Computed values

With r²SCAN+rVV10, we obtain for trigonal ZrPtS3Te (P3m1) a volume of the unit cell of 136.1 Å³ and a number of atoms in the cell of 6.

With HSE, we obtain for tetragonal Li4Cu6Mg2As4S13 (I-42m) a volume of the unit cell (58 atoms) of 1169 Å³.

With r²SCAN, we obtain for orthorhombic Hf2AlN3 (Immm) a volume of the unit cell (12 atoms) of 127.8 Å³.

With GGA-PBEsol, we obtain for monoclinic Li5CuO4 (C2/m) a volume of the unit cell (Z = 2) of 187.3 Å³ and a volume per atom of 9.363 Å³.

Calculations on antifluorite Na2S (Fm-3m) with SCAN yield a volume of the unit cell (12 atoms) of 270.2 Å³.

Calculations on zinc-blende indium(III) antimonide with GGA-PBE yield a volume of the unit cell (8 atoms) of 291.9 Å³.

Calculations on InAlAsN (Pmm2) with PBE+D3 yield a volume of the unit cell (4 atoms) of 74.33 Å³ and a volume per atom of 18.58 Å³.

Calculations on cubic lanthanum dihydride with r²SCAN yield a volume of the unit cell (Z = 4) of 181.9 Å³.

With RPBE, we obtain for CaTiSiO5 (C2/c) a volume of the unit cell (32 atoms) of 391.4 Å³.

With PET-MAD-S 1.6 (machine-learned potential), we obtain for zinc-blende gallium(III) arsenide a volume of the unit cell (8 atoms) of 182.6 Å³.

With r²SCAN, we obtain for orthorhombic Ni5Si2 (Cccm) a volume of the unit cell of 303.2 Å³ and a number of formula units Z of 4.

Calculations on cubic uranium mononitride with vdW-DF2 yield a volume of the unit cell of 127.1 Å³, a number of formula units Z of 4 and a volume per atom of 15.89 Å³.

Calculations on Hf6MnTe2 (P-62m) with r²SCAN yield a volume of the unit cell of 185.9 Å³ and a number of atoms in the cell of 9.

Calculations on MnPt2Cu (P4/mmm) with r²SCAN yield a volume of the unit cell (Z = 1) of 56.36 Å³.

Calculations on TaAg (Pm-3m) with SCAN yield a volume of the unit cell (2 atoms) of 34.46 Å³.

Calculations on Ti3NiSi4 (Pmc21) with rSCAN yield a volume of the unit cell of 226.8 Å³ and a number of atoms in the cell of 16.